DFT results

Within CHGNet 0.3.0 (machine-learned potential), CeCoSi (space group P4/nmm) (under uniaxial strain of +1.5% in the [001] direction, other dimensions fixed) is found to have an energy relative to the unstrained cell of 0.841 meV/atom and a uniaxial stress, positive in tension of 0.984 GPa.
HfPtPdCu (space group I-4m2) (+0.8% (001) biaxial strain) was studied in r²SCAN, where its strain normal to the (001) plane equals -0.844 %.
Within r2SCAN+rVV10, TlCdCl3 (space group Pnma) is found to have a shear modulus of 12.3 GPa, a Young's modulus of 32.3 GPa, a Poisson ratio of 0.32, a density of 5.46 g/cm³, a hydrostatic bulk modulus of 29.5 GPa and a universal anisotropy index of 0.49. When TlCdCl3 (phase not stated) is measured, the density is 5.31 g/cm³.
LaRh4O8 (space group R-3m) was studied in r²SCAN, where its energy of formation equals -1.42 eV per atom.
Nb2CH2 (space group P-3m1) was studied in GGA-PBEsol, where its shear modulus equals 109 GPa and its Young's modulus equals 281 GPa.
Within GGA-PBEsol, the (001) surface of Ta2Nb2Ru (space group I4/mmm) (16.3 Å film) is found to have a work function of 4.13 eV.
LaSb3O9 (space group Cmcm) was studied in r2SCAN + SOC, where its valence spin splitting equals 0.00 meV, its valence spin splitting coefficient α equals 0.00 eV Å, its conduction spin splitting equals 0.00 meV and its conduction spin splitting coefficient α equals 0.00 eV Å.
Within r²SCAN, Mg4Pd2AgAu (space group R-3m) is found to have an electrons per atom (filled shells, Pd 4d) of 9.7, a band centre from the Fermi level (filled shells, Pd 4d) of -3.00 eV, an electrons per atom (filled shells, Ag 4d) of 9.9, a band centre from the Fermi level (filled shells, Ag 4d) of -5.48 eV, an electrons per atom (filled shells, Au 5d) of 9.8 and a band centre from the Fermi level (filled shells, Au 5d) of -5.23 eV.
Within r2SCAN+rVV10, NiSc7I12 (space group R-3) is found to have a volume of 32.0 Å³ per atom.
Within r²SCAN, SrPd4Pt2 (space group I4/mmm) is found to have a states at the Fermi level per eV per atom of its element (Sr 4d) of 0.13, a states at the Fermi level per eV per atom of its element (Pd 4d) of 0.97 and a states at the Fermi level per eV per atom of its element (Pt 5d) of 1.38.
Within r²SCAN, FeZnSb2 (space group P-3m1) is found to have an energy of formation of 0.08 eV per atom.
Within r²SCAN, La3Au4Ge4 (space group Immm) is found to have a nearest neighbours (Ge–Ge) of 2.55 Å, a nearest neighbours (Au–Ge) of 2.61 Å, a nearest neighbours (La–Au) of 3.19 Å and a nearest neighbours (La–Ge) of 3.20 Å.
Within HSE, Y2CmN3 (space group P-3m1) is found to have a theoretical band gap of 0.00 eV.
Within r²SCAN, glassy Si0.58La0.42O1.79 (remark: a learned potential made the glass) is found to have a static dielectric constant of 12.004.
Within r2SCAN with HSE06 band edges, Sn(i) in rutile SnO2 (space group P4_2/mnm) (remark: further charges may be stable) is found to have a transition level below conduction band (+1/0) of 0.03 eV.
Within r²SCAN, Sr2RhTiO6 (space group Fm-3m) is found to have an elastic constant (C11) of 344 GPa, an elastic constant (C12) of 111 GPa and an elastic constant (C44) of 94.8 GPa.